compound, space group, case, theory, remark, result
Ti10VBi5, I422, -, r²SCAN, -, bulk modulus 95 GPa
Cs2Pt4Ge3Si, "Amm2, #38", -, r²SCAN, -, net moment 0.00 μB per atom
LuCoGa5, "P4/mmm, #123", -, r²SCAN, -, "rms displacement at 298 K (Lu, c) 0.066 Å; rms displacement at 298 K (Lu, perpendicular to c) 0.066 Å; rms displacement at 298 K (Co, c) 0.076 Å; rms displacement at 298 K (Co, perpendicular to c) 0.068 Å; rms displacement at 298 K (Ga, c) 0.083 Å; rms displacement at 298 K (Ga, perpendicular to c) 0.090 Å"
Li2(SH)(SeH), "Pm, #6", -, r²SCAN, -, mean electron mass 0.47 electron masses
ordered Ge0.375Si0.625, "R3m, #160", +1.6% uniaxial deformation along [0001], PET-OMAD-S (machine-learned potential), -, lowest optical phonon at the zone centre (negative if imaginary) 55.86 cm⁻¹
LaNpCl6, "P-6, #174", -, r2SCAN+U, -, magnetisation 0.22 T
InAl3PBi3, "Pmm2, #25", -, SCAN+rVV10, doubtful: it includes the strain energy of another functional's geometry, energy of formation -0.09 eV per atom
W3MnB3, Cmcm, -, r²SCAN, -, field gradient Vzz (Mn) 1.07 ×10²¹ V/m²; field gradient's asymmetry (Mn) 0.74; quadrupole coupling size (Mn) 8.53 MHz; highest NQR line (Mn) 2.36 MHz